With HSE06 hybrid DFT, we obtain for Cd3Zn2Se4Te in Cm (at 2 GPa) a longest distance from Se to its first shell of neighbours of 2.644 Å and a change in volume of -3.524 %. Calculations on Ag2Zn4Al in R-3m with r2SCAN meta-GGA yield a field gradient Vzz (Ag) of 4.34 ×10²¹ V/m², a field gradient's asymmetry (Ag) of 0.00, a field gradient Vzz (Al) of 0.33 ×10²¹ V/m², a field gradient's asymmetry (Al) of 0.00, a quadrupole coupling size (Al) of 1.16 MHz and a highest NQR line (Al) of 0.349 MHz. With r2SCAN meta-GGA, we obtain for CsPuF5 in C2/c a mean electron mass of 19.00 m_e. Calculations on PdAu2Zn3 in P4/mmm with r2SCAN meta-GGA yield a resistivity times mean free path along worst axis of 10.6 ×10⁻¹⁶ Ω m². With r2SCAN meta-GGA, we obtain for Fe2GeO5 in I41/amd a bulk modulus of 177 GPa. Calculations on Ba2N2F in C2/c with PET-MAD-S 1.6 (machine-learned potential) (remark: without LO-TO splitting) yield a top optical phonon of 1311 cm-1. Calculations on Cl on S's site in In2S3 in I41/amd (site 16h at 0 0.01 0.08, in the growth that favours it most) with r2SCAN with HSE06 band edges (remark: further charges may be stable) yield a formation energy with Fermi level at valence band top (charge +1) of -1.64 eV and a formation energy with Fermi level at valence band top (charge 0) of 0.21 eV. With r2SCAN+U, we obtain for Sr2CoGe2O7 in P-421m a quadrupole coupling size (Co) of 24.0 MHz, a highest NQR line (Co) of 5.15 MHz, a field gradient Vzz (Ge) of 9.29 ×10²¹ V/m², a field gradient's asymmetry (Ge) of 0.81, a quadrupole coupling size (Ge) of 44.0 MHz and a highest NQR line (Ge) of 6.94 MHz. Calculations on a neutral vacancy on the gold sublattice (VAu) (site 7 of 7) in SrPtAu11 in P-1 (26-atom cell) with HSE06 hybrid DFT yield a density of states within about 0.4 eV of the Fermi level of 0.231 states/eV per atom. Calculations on Cs4ZnP2 in R-3m with r2SCAN+rVV10 yield a nearest neighbours (Zn–P) of 2.19 Å and a nearest neighbours (Cs–P) of 3.50 Å. Calculations on Ca3CoNb2O9 in P21/c with r2SCAN+U shifted to the HSE06 gap yield a refractive index at long wavelengths of 2.14, an electronic permittivity of 4.57, a refractive index at 589 nm of 2.21, a birefringence at long wavelengths of 0.022, a birefringence at 589 nm of 0.026 and a Abbe number of 23. With HSE06 hybrid DFT, we obtain for InSnO2F in P4mm an electronic permittivity of 4.27, a refractive index of 2.07, a birefringence of 0.080, a reflectance below the gap of 0.121 and an electronic polarisability of 9.46 Å³ per formula unit.